DFT (r2SCAN) predicts that CuC2N8·H2O (#15) has an electron effective mass m_e* at 2° from c of 9.8 m_e and an electron m* (∥ b) of 29 m_e. r2SCAN with HSE06 band edges gives a Co substitutional on Cu in ordered CuInSe1.5S0.5 (#5) (optimal growth conditions for forming the defect) (remark: further charges may be stable) a formation energy for E_F in the middle of the band gap of 0.01 eV.